Sc2Pd2Sn (space group R-3m); r2SCAN; Sc-site Vzz: 0.61 ×10²¹ V/m²; asymmetry parameter η of the Sc EFG tensor: 0.00; magnitude of the Sc quadrupole coupling constant: 3.25 MHz; position of the highest-frequency peak in the scandium NQR spectrum: 0.696 MHz; Pd-site Vzz: -4.55 ×10²¹ V/m²; asymmetry parameter η of the Pd EFG tensor: 0.00
(H5O2)(BF4) (space group P21/c, monoclinic); r2SCAN+rVV10; K0: 20 GPa
hexagonal lanthana; vdW-DF2; E_f: -3.78 eV/atom; vs experiment: formation enthalpy -3.7181 eV/atom (A-type hexagonal)
BiGeTe3 (space group P-31m, trigonal), start: HSE06; G0W0@HSE06 with spin-orbit coupling; class margin from G₀W₀ quasiparticle energies: 0.24 eV; E_inv (G0W0, negative for inverted bands): 0.24 eV
FrTlPb (space group Cm); r2SCAN; E_f: -0.23 eV/atom
TbNi2B2 (space group C2/c); r2SCAN; bulk resistivity times mean free path along the axis where the product is largest: 24.6 ×10⁻¹⁶ Ω m²
Li2AgPaSe4 (space group P2/m, monoclinic); r2SCAN; energy above hull (E_hull): 35 meV per atom; atomisation energy per atom: 4.04 eV/atom; density ρ: 6.20 g/cm³; heat of formation with spin-orbit effects included: -1.237 eV/atom
InGa2S3 (space group C2/m); PET-OMAD-S+D3(BJ) (machine-learned potential); V/N: 21.3 A^3/atom
FeTeS (space group Pmn21), at 600 K; r2SCAN; lattice contribution to the thermal conductivity along a within one grain of size 100 nm: 6.2 W m-1 K-1; single-grain lattice thermal conductivity κl (b axis, 100 nm grain): 3.9 W m-1 K-1; lattice contribution to the thermal conductivity along c within one grain of size 100 nm: 4.7 W m-1 K-1
chalcopyrite AgGaS2 (space group I-42d); r2SCAN; Psp: 0.0 μC cm⁻²
Sc3NiPt2 (space group P4/mmm, tetragonal); r2SCAN; Sc 3d PDOS at EF (states/eV/Sc atom): 0.50; Ni 3d PDOS at EF (states/eV/Ni atom): 0.51; Pt 5d PDOS at EF (states/eV/Pt atom): 0.23
Sr2Cu(HSeO3)2(SeO3)2 (space group P-1, triclinic); r2SCAN and HSE06; static dielectric constant ε0: 7.1
CsMoF7 (space group Pa-3, cubic); r2SCAN; occupation n_5p per Cs atom: 6.0; occupied Cs 5p band centre relative to the VBM: -3.31 eV; occupation n_4d per Mo atom: 2.9; occupied Mo 4d band centre relative to the VBM: -4.21 eV; occupation n_2p per F atom: 5.5; occupied F 2p band centre relative to the VBM: -1.69 eV
Na3MgHP2O8 (space group P-1), electrons; HSE06 + spin-orbit coupling; S at carrier concentration 1e+18 cm⁻³ and T = 300 K: -400 μV K⁻¹; S at carrier concentration 1e+19 cm⁻³ and T = 300 K: -210 μV K⁻¹; S at carrier concentration 1e+20 cm⁻³ and T = 300 K: -67 μV K⁻¹
cubic NbO (100)/hexagonal WC (10-11) interface, fit 4; r2SCAN+rVV10; work of interfacial separation: 4.48 J/m^2; minimum distance across the interface d_min: 2.25 angstrom; junction contact potential: -1.09 eV
Ca(ClO4)2·4H2O (space group P-1, triclinic); r2SCAN+rVV10; average Bader volume of Ca: 11.6 Å³; average Bader volume of H: 1.9 Å³; average Bader volume of Cl: 5.3 Å³; average Bader volume of O: 16.1 Å³
Ca2NiMnO6 (space group P312); r2SCAN+U; root-mean-square displacement of Ca along one axis at 298 K: 0.078 angstrom; root-mean-square displacement of Ni along one axis at 298 K: 0.063 angstrom; root-mean-square displacement of Mn along one axis at 298 K: 0.065 angstrom; root-mean-square displacement of O along one axis at 298 K: 0.083 angstrom
thortveitite (scandium disilicate) (space group C2/m, monoclinic); HSE06+BSE; Eb (lowest direct exciton): 1.341 eV; EX (lowest bright state): 5.632 eV; refractive index at λ = 589 nm from the Bethe–Salpeter equation: 1.859; vs experiment: refractive index 1.809 (thortveitite, single crystal, at 589 nm, greatest principal value)
Li4NiPdO6 (space group C2, monoclinic); r2SCAN+U; electron DOS mass mde: 3.0 m_0; effective density of states in the conduction band at 300 K: 1.3e+20 cm^-3; energy separation to the next conduction band: 0.19 eV; mh: 3.9 m_0; density-of-states mass md* for holes: 3.9 m_0; effective density of states in the valence band at 300 K: 1.9e+20 cm^-3
cesium hexafluorotitanate (space group P-3m1, trigonal); r2SCAN; calculated min. direct gap: 5.511 eV
alpha-silver orthovanadate; r2SCAN + spin-orbit coupling (remark: The undoped crystal's own electrons and holes change the coefficient by 10 μV/K or more up to 10¹⁸ per cm³ at 900 K, and the second set's often at heavier doping and lower temperature too. Those values hang on the gap, and on giving electrons and holes the same relaxation time. r2SCAN usually makes a gap too narrow. HSE06 gives these bands a gap of 2.03 eV); Seebeck coefficient S of the undoped material at 600 K along the axis of second-highest conductivity: -468 μV K⁻¹; Seebeck coefficient S of the undoped material at 900 K along the axis of second-highest conductivity: -409 μV K⁻¹; Seebeck coeff. (intrinsic, 3rd most conductive direction, 900 K): -118 μV K⁻¹
PbGe2Si5 (space group Pmm2, orthorhombic); HSE06; calculated min. direct gap: 0.691 eV; directionally averaged hole effective mass (harmonic mean): 0.150 m_0; shear modulus (VRH average): 54.65 GPa; aggregate Young's modulus Y (VRH): 132.9 GPa; νH: 0.216; polycrystalline longitudinal sound velocity: 5.796 km/s
Mg2Hg5STe6 (space group Cm, monoclinic); HSE06; E_f: -0.49 eV/atom
Cs3MoSe3 (space group C2/m, monoclinic); r2SCAN+rVV10; occupation n_5p per Cs atom: 6.0; occupied Cs 5p band centre relative to the VBM: -8.99 eV; occupation n_4d per Mo atom: 5.0; occupied Mo 4d band centre relative to the VBM: -2.38 eV; occupation n_4p per Se atom: 5.0; occupied Se 4p band centre relative to the VBM: -2.18 eV